Computed values

1. GaNb(PO4)2(SO4) (space group Cc, No. 9): r²SCAN maximum electronic contribution to the Pockels coefficient 1.56 pm/V
2. GaTa(PO4)2(SO4) (space group Cc, No. 9): r²SCAN maximum electronic contribution to the Pockels coefficient 1.07 pm/V
3. La3PdGa5O14 (space group P321, No. 150): r²SCAN maximum electronic contribution to the Pockels coefficient 0.85 pm/V
4. Sb3AsS6 (space group Cmc21, No. 36): r²SCAN and r²SCAN+rVV10 maximum electronic contribution to the Pockels coefficient 2.60 pm/V
5. V2MoO8 (space group Cm): r²SCAN and r²SCAN+rVV10 maximum electronic contribution to the Pockels coefficient 1.55 pm/V